Calculated properties

We ran r2SCAN+rVV10 on Bi4 S9 Y2 [#165] and found that its hole eff. mass (ab plane) is 0.41 m₀ and its hole effective mass along c is 0.47 m₀. When RbTlPbF4 [I4mm] is calculated with r2SCAN meta-GGA, the hole eff. mass (ab plane) is 1.8 m₀. When Cu(C₄H₄N₂)(SCN) [#4] is calculated with r2SCAN+rVV10, the mh* (∥ b) is 0.91 m₀ and the hole mass along the a-axis is 3.0 m₀. When Ba3 Mo1 O9 Zr2 [#12] is calculated with r2SCAN+U, the hole effective mass mh* at 40° from [100] is 1.8 m₀, the mh* (∥ b) is 7.8 m₀ and the hole effective mass at 40° from the normal to the ab plane is 10 m₀. When Cl1 F3 H2 K6 [#12] is calculated with r2SCAN meta-GGA, the mh* (∥ b) is 2.9 m₀. We ran r2SCAN meta-GGA on Ac1 Hg1 O3 Rb1 [#11] and found that its m* of holes at 2° from the c-axis is 1.9 m₀, its mh* (∥ b) is 3.1 m₀ and its hole effective mass mh* at 2° from the (100) normal is 12 m₀. When H4 Li1 Mn1 O14 P4 [#2] is calculated with r2SCAN+U+rVV10, the hole effective mass at 2° from [101] is 30 m₀. We ran r2SCAN meta-GGA on monoclinic Rb₂Cr₂O₇ [#14] and found that its mh* (∥ b) is 21 m₀. We ran r2SCAN meta-GGA on N2 S1 Sr2 [#15] and found that its m* of holes at 16° from the c-axis is 2.0 m₀, its mh* (∥ b) is 2.5 m₀ and its hole effective mass mh* at 16° from the (100) normal is 9.5 m₀. We ran r2SCAN meta-GGA on Cs2 O6 Rb3 Re1 [#12] and found that its m*h (∥ [101]) is 4.7 m₀, its m*h (∥ [101̄]) is 10 m₀ and its mh* (∥ b) is 19 m₀. We ran r2SCAN meta-GGA on F13 Na5 Zr2 [#12] and found that its mh* (∥ b) is 2.3 m₀ and its m* of holes at 9° from the c-axis is 47 m₀. We ran r2SCAN meta-GGA on Ag2 O6 Te1 Zr1 [#148] and found that its hole eff. mass (ab plane) is 2.3 m₀ and its hole effective mass along c is 6.0 m₀.